With r2SCAN+rVV10, we obtain for a (1 1 0) slab of monoclinic AgCd3Pd(PO4)3 in C2/c, monoclinic a VBM depth below vacuum of 5.15 eV. With r2SCAN meta-GGA, we obtain for orthorhombic LaPt2Cu3 in Cmmm, orthorhombic a perceptual lightness L* of 82, a redness (a*) of -1, a b* value of 5 and a CIELAB chroma of 5. With r2SCAN+U, we obtain for K2Co(SeO3)2 in C2/m a ΔE_hull of 0.0 meV atom⁻¹ and a ρ of 3.98 g/cm³. With r2SCAN+rVV10, we obtain for orthorhombic CaGaSb in Cmcm, orthorhombic a DOS at the Fermi level (SOC included) of 0.09 per eV per atom. Calculations on triclinic C4H5IN2O in P-1, triclinic ((010) biaxial strain, ε = -4.5%) with r2SCAN+D3(BJ) (remark: doubtful) yield an electron band mass of 1.47 mₑ. Calculations on Pt3Sn(111) on Ta-ended TaN(10−11) (tungsten carbide structure) with r2SCAN+rVV10 (remark: this method failed its lab check) yield an ideal work of separation of 4.52 J m-2, a work of adhesion (limited to the metal's work of cohesion) of 3.42 J m-2 and a contact angle (CA) of 0 degrees. Calculations on cubic Sr3Zn4Al4 in I-43m, cubic with r2SCAN meta-GGA yield an average Bader volume per Sr atom of 21.2 Å^3, an average Bader volume per Zn atom of 30.3 Å^3 and an average Bader volume per Al atom of 17.2 Å^3. Calculations on a (0 0 1) slab of tetragonal La2Y2Sn2O in I4/mmm, tetragonal (La termination above Sn) with r2SCAN meta-GGA yield an outward displacement of the outermost La atoms relative to the slab centre of -0.17 angstrom.